formula, symmetry, method, result
C13H18F3NO4, P2_1, r2SCAN+rVV10, EFG Vzz (N) -8.26 ×10²¹ V/m²; quadrupole asymmetry parameter for nitrogen 0.02; size of the N NMR quadrupolar coupling CQ 4.08 MHz; highest NQR transition frequency for N 3.09 MHz
Y2RuGa4Ge2, I4/mmm, r²SCAN, EFG Vzz (Ga) 12.4 ×10²¹ V/m²; quadrupole asymmetry parameter for gallium 0.85; size of the Ga NMR quadrupolar coupling CQ 51.1 MHz; highest NQR transition frequency for Ga 28.5 MHz; EFG Vzz (Ge) 2.47 ×10²¹ V/m²; quadrupole asymmetry parameter for germanium 0.00
TiFeCo2, P4/mmm, r²SCAN, EFG Vzz (Co) -1.05 ×10²¹ V/m²; quadrupole asymmetry parameter for cobalt 0.00; size of the Co NMR quadrupolar coupling CQ 10.7 MHz; highest NQR transition frequency for Co 2.29 MHz
Zr2PdGa3, P6_3/mmc, r²SCAN, EFG Vzz (Zr) 1.11 ×10²¹ V/m²; quadrupole asymmetry parameter for zirconium 0.00; size of the Zr NMR quadrupolar coupling CQ 4.70 MHz; highest NQR transition frequency for Zr 1.41 MHz; EFG Vzz (Pd) 2.66 ×10²¹ V/m²; quadrupole asymmetry parameter for palladium 0.00
Zr2Al3C4, P6_3/mmc, r²SCAN, EFG Vzz (Zr) -0.23 ×10²¹ V/m²; quadrupole asymmetry parameter for zirconium 0.00; size of the Zr NMR quadrupolar coupling CQ 0.963 MHz; highest NQR transition frequency for Zr 0.289 MHz
Sr2(SO3)(SO4), Cm, r²SCAN, EFG Vzz (Sr) 5.97 ×10²¹ V/m²; quadrupole asymmetry parameter for strontium 0.89; size of the Sr NMR quadrupolar coupling CQ 44.1 MHz; highest NQR transition frequency for Sr 6.85 MHz
ScZrPd6, P4/mmm, r²SCAN, EFG Vzz (Sc) 0.21 ×10²¹ V/m²; quadrupole asymmetry parameter for scandium 0.00; size of the Sc NMR quadrupolar coupling CQ 1.11 MHz; highest NQR transition frequency for Sc 0.237 MHz
NiIr, Pnma, r²SCAN, EFG Vzz (Ni) 1.14 ×10²¹ V/m²; quadrupole asymmetry parameter for nickel 0.33; size of the Ni NMR quadrupolar coupling CQ 4.48 MHz; highest NQR transition frequency for Ni 2.28 MHz
K6TeO6, R-3, r²SCAN, EFG Vzz (K) -5.71 ×10²¹ V/m²; quadrupole asymmetry parameter for potassium 0.70; size of the K NMR quadrupolar coupling CQ 8.33 MHz; highest NQR transition frequency for K 4.49 MHz; EFG Vzz (Te) 0.21 ×10²¹ V/m²; quadrupole asymmetry parameter for tellurium 0.00
ScTiZn2, P4/mmm, r²SCAN, EFG Vzz (Sc) 0.52 ×10²¹ V/m²; quadrupole asymmetry parameter for scandium 0.00; size of the Sc NMR quadrupolar coupling CQ 2.76 MHz; highest NQR transition frequency for Sc 0.592 MHz; EFG Vzz (Ti) 1.70 ×10²¹ V/m²; quadrupole asymmetry parameter for titanium 0.00
LaMoN3, R3c, r²SCAN, EFG Vzz (La) 5.13 ×10²¹ V/m²; quadrupole asymmetry parameter for lanthanum 0.00; size of the La NMR quadrupolar coupling CQ 25.5 MHz; highest NQR transition frequency for La 5.47 MHz; EFG Vzz (Mo) 6.78 ×10²¹ V/m²; quadrupole asymmetry parameter for molybdenum 0.00
KTlRuO4, P-1, r2SCAN+rVV10, EFG Vzz (K) -2.12 ×10²¹ V/m²; quadrupole asymmetry parameter for potassium 0.56; size of the K NMR quadrupolar coupling CQ 3.09 MHz; highest NQR transition frequency for K 1.62 MHz; EFG Vzz (Tl) -10.7 ×10²¹ V/m²; quadrupole asymmetry parameter for thallium 0.83
CsRb3K2Bi2, P3m1, r2SCAN+rVV10, EFG Vzz (Cs) -3.63 ×10²¹ V/m²; quadrupole asymmetry parameter for cesium 0.00; size of the Cs NMR quadrupolar coupling CQ 0.301 MHz; highest NQR transition frequency for Cs 0.065 MHz
Zr3CSbN, P-3m1, r²SCAN, EFG Vzz (N) -0.39 ×10²¹ V/m²; quadrupole asymmetry parameter for nitrogen 0.00; size of the N NMR quadrupolar coupling CQ 0.193 MHz; highest NQR transition frequency for N 0.145 MHz
Sr3Pt4Ga4, I-43m, r²SCAN, EFG Vzz (Sr) -15.1 ×10²¹ V/m²; quadrupole asymmetry parameter for strontium 0.00; size of the Sr NMR quadrupolar coupling CQ 111 MHz; highest NQR transition frequency for Sr 18.5 MHz; EFG Vzz (Ga) -10.7 ×10²¹ V/m²; quadrupole asymmetry parameter for gallium 0.00
Rb6HgO2, P-31m, r2SCAN+rVV10, EFG Vzz (Rb) 9.26 ×10²¹ V/m²; quadrupole asymmetry parameter for rubidium 0.42; size of the Rb NMR quadrupolar coupling CQ 29.9 MHz; highest NQR transition frequency for Rb 15.4 MHz; EFG Vzz (O) -0.54 ×10²¹ V/m²; quadrupole asymmetry parameter for oxygen 0.00